DFT results

- Si2CO2 [I-4m2, No. 119], isolated sheet, 3-layer stack: LDA cleavage energy Ecl 0.24 J/m^2